With DFT-r2SCAN, we obtain for tetragonal Sc-Hf-Cu compound ScHfCu4 (space group P4/mmm, No. 123) a Vzz(Sc) of 0.63 ×10²¹ V/m², an asymmetry parameter of the electric field gradient at Sc of 0.00, a magnitude of e²qQ/h at the Sc site of 3.35 MHz, a highest NQR transition frequency for Sc of 0.718 MHz, a Vzz(Hf) of 5.75 ×10²¹ V/m² and an asymmetry parameter of the electric field gradient at Hf of 0.00.
With DFT-r2SCAN, we obtain for RhAu2Zn4 (space group I4/mmm) a ΔHf of -0.2 eV per atom.
With DFT-r2SCAN, we obtain for triclinic BaCu2(AsO4)2 (space group P-1, No. 2) a band gap pressure coefficient of 1.2 meV/GPa, a computed dE_g/d ln V of -0.05 eV, a computed dE_g^dir/d ln V of -0.09 eV, a d ln μ/d ln V of the magnetic moment μ of 0.04 and an inverse volume compressibility of 45.9 GPa.
With DFT-r2SCAN, we obtain for Mg6Pd5Sb (space group Immm) a plasma energy of 4.97 eV, a Fermi velocity vF (rms) of 7.39 ×10⁵ m/s, an electrical resistivity times electron MFP of 15.4 ×10⁻¹⁶ Ω m², a smallest principal plasma frequency of 4.73 eV, a plasma frequency along the direction where it is highest of 5.18 eV and a product of resistivity and electron mean free path along the most favourable axis of 14.2 ×10⁻¹⁶ Ω m².